First-principles data

compound, method, valence-band edge of ZrO2 above that of RbCl [eV], conduction-band edge of ZrO2 above that of RbCl [eV]
monoclinic ZrO2(11-1)/cubic RbCl(100) heterointerface, r²SCAN+rVV10 with HSE06 band edges, 0.06, -1.03